Computed values

Formula  Space group  Case  Method  Result  observed
BaNb2O6  R3m  -  r2SCAN, harmonic  ratio of the frequencies just above and just below the lowest phonon gap in r2SCAN (1 for a gapless spectrum) 1.06; zero-point energy (r2SCAN) 63.2 meV atom⁻¹; phonon entropy at 298 K calculated with r2SCAN 184.5 J/(mol K)  -
orthorhombic calcium hydride (CaH2)  -  -  r2SCAN, harmonic  ratio of the frequencies just above and just below the lowest phonon gap in r2SCAN (1 for a gapless spectrum) 2.16; zero-point energy (r2SCAN) 120.4 meV atom⁻¹; phonon entropy at 298 K calculated with r2SCAN 35.4 J/(mol K)  standard entropy 42 J/(mol K) (298.15 K)
ZnGaAsS  Pmn2<sub>1</sub>, orthorhombic  -  r2SCAN+rVV10, harmonic  ratio of the frequencies just above and just below the lowest phonon gap in r2SCAN (1 for a gapless spectrum) 1; zero-point energy (r2SCAN) 36.7 meV atom⁻¹; phonon entropy at 298 K calculated with r2SCAN 123.6 J/(mol K)  -
Sr<sub>3</sub>Ta<sub>4</sub>O<sub>12</sub>  Im-3, cubic  -  r2SCAN, harmonic  ratio of the frequencies just above and just below the lowest phonon gap in r2SCAN (1 for a gapless spectrum) 1.16; zero-point energy (r2SCAN) 60.0 meV atom⁻¹; phonon entropy at 298 K calculated with r2SCAN 428 J/(mol K)  -
HgCdTeSe  R3m, rhombohedral  element: Hg  r2SCAN+rVV10, harmonic  ratio of the frequencies just above and just below the lowest phonon gap in r2SCAN (1 for a gapless spectrum) 1.1; zero-point energy (r2SCAN) 18.7 meV atom⁻¹; phonon entropy at 298 K calculated with r2SCAN 198.8 J/(mol K); r2SCAN Hg-projected mean phonon frequency ⟨ω⟩ 54 1/cm; average force constant of the Hg atoms from the r2SCAN meta-GGA 55 N/m; r2SCAN rms vibrational amplitude of Hg per Cartesian direction at 0 K 0.051 Å  -
Pd<sub>2</sub>Cu<sub>3</sub>  I4/mmm, tetragonal  -  r2SCAN, harmonic  ratio of the frequencies just above and just below the lowest phonon gap in r2SCAN (1 for a gapless spectrum) 1; zero-point energy (r2SCAN) 29.2 meV atom⁻¹; phonon entropy at 298 K calculated with r2SCAN 173.0 J/(mol K)  -
ε-dititanium nitride (Ti2N)  P4<sub>2</sub>/mnm, tetragonal  -  r2SCAN, harmonic  ratio of the frequencies just above and just below the lowest phonon gap in r2SCAN (1 for a gapless spectrum) 1.24; zero-point energy (r2SCAN) 67.0 meV atom⁻¹; phonon entropy at 298 K calculated with r2SCAN 51.6 J/(mol K)  -
Tl<sub>2</sub>PdAs<sub>4</sub>Se<sub>6</sub>S<sub>2</sub>  P-1, triclinic  -  r2SCAN+rVV10, harmonic  ratio of the frequencies just above and just below the lowest phonon gap in r2SCAN (1 for a gapless spectrum) 1.1; zero-point energy (r2SCAN) 26.3 meV atom⁻¹; phonon entropy at 298 K calculated with r2SCAN 634 J/(mol K)  -
BaCdSiS<sub>4</sub>  Ama2, orthorhombic  -  r2SCAN+rVV10, harmonic  ratio of the frequencies just above and just below the lowest phonon gap in r2SCAN (1 for a gapless spectrum) 1.11; zero-point energy (r2SCAN) 40.9 meV atom⁻¹; phonon entropy at 298 K calculated with r2SCAN 222.6 J/(mol K)  -
OsSb2  Pnnm  element: Sb  r2SCAN+rVV10, harmonic  ratio of the frequencies just above and just below the lowest phonon gap in r2SCAN (1 for a gapless spectrum) 1; zero-point energy (r2SCAN) 29.3 meV atom⁻¹; phonon entropy at 298 K calculated with r2SCAN 101.7 J/(mol K); r2SCAN Sb-projected mean phonon frequency ⟨ω⟩ 163 1/cm; average force constant of the Sb atoms from the r2SCAN meta-GGA 208 N/m; r2SCAN rms vibrational amplitude of Sb per Cartesian direction at 0 K 0.0312 Å  -
ZnBe15O16  P-4m2  at: X  r2SCAN, harmonic  ratio of the frequencies just above and just below the lowest phonon gap in r2SCAN (1 for a gapless spectrum) 1; zero-point energy (r2SCAN) 113.3 meV atom⁻¹; phonon entropy at 298 K calculated with r2SCAN 243 J/(mol K); lowest phonon frequency at the X point (r2SCAN, imaginary frequencies shown as negative) 93 1/cm  -
Rb<sub>3</sub>W<sub>2</sub>Si<sub>2</sub>N<sub>8</sub>  P-4m2, tetragonal  -  r2SCAN, harmonic  ratio of the frequencies just above and just below the lowest phonon gap in r2SCAN (1 for a gapless spectrum) 1.22; zero-point energy (r2SCAN) 71.8 meV atom⁻¹; phonon entropy at 298 K calculated with r2SCAN 381 J/(mol K)  -
CdAu<sub>2</sub>SnSeS<sub>3</sub>  Cm, monoclinic  -  r2SCAN+rVV10, harmonic  ratio of the frequencies just above and just below the lowest phonon gap in r2SCAN (1 for a gapless spectrum) 1.66; zero-point energy (r2SCAN) 28.6 meV atom⁻¹; phonon entropy at 298 K calculated with r2SCAN 342.4 J/(mol K)  -
Zn<sub>2</sub>OS  I-42d, tetragonal  -  r2SCAN, harmonic  ratio of the frequencies just above and just below the lowest phonon gap in r2SCAN (1 for a gapless spectrum) 1.09; zero-point energy (r2SCAN) 48.5 meV atom⁻¹; phonon entropy at 298 K calculated with r2SCAN 102.8 J/(mol K)  -
MgB2O4  C2/c  -  r2SCAN, harmonic  ratio of the frequencies just above and just below the lowest phonon gap in r2SCAN (1 for a gapless spectrum) 1; zero-point energy (r2SCAN) 116.3 meV atom⁻¹; phonon entropy at 298 K calculated with r2SCAN 63.7 J/(mol K)  -
Sc<sub>15</sub>VRu<sub>8</sub>OsPt<sub>7</sub>  Cm, monoclinic  element: V  r2SCAN, harmonic  ratio of the frequencies just above and just below the lowest phonon gap in r2SCAN (1 for a gapless spectrum) 1; zero-point energy (r2SCAN) 33.5 meV atom⁻¹; phonon entropy at 298 K calculated with r2SCAN 1008 J/(mol K); r2SCAN V-projected mean phonon frequency ⟨ω⟩ 192 1/cm; average force constant of the V atoms from the r2SCAN meta-GGA 117 N/m; r2SCAN rms vibrational amplitude of V per Cartesian direction at 0 K 0.0433 Å  -